rhombohedral ZnGeBiAs (R3m) | r²SCAN+rVV10, with independent particles | extinction coefficient k of the film at 193 nm: 2.18 | film n at 193 nm: 1.03
rhombohedral AlP3 (R-3m) | r2SCAN | cell volume per atom: 17 Å^3/atom
Cu2CdGeTeSe3 (Cm), electrons | r²SCAN with spin–orbit coupling (remark: The undoped crystal's own electrons and holes change the coefficient by 10 μV/K or more up to 10¹⁸ per cm³ at 600 K and up to 10¹⁹ at 900 K, and the second set's often at heavier doping and lower temperature too. Those values hang on the gap, and on giving electrons and holes the same relaxation time. r2SCAN usually makes a gap too narrow. HSE06 gives these bands a gap of 0.72 eV) | peak relaxation-time-normalized power factor at 300 K with S at least 100 μV K⁻¹ in absolute value: 0.74 ×10¹⁰ W/(m K² s) | peak relaxation-time-normalized power factor at 600 K with S at least 100 μV K⁻¹ in absolute value: 8.3 ×10¹⁰ W/(m K² s)
hexagonal SrNiP (P-6m2) | HISS (remark: without LO-TO splitting) | highest-frequency Γ mode without LO–TO splitting: 338 cm⁻¹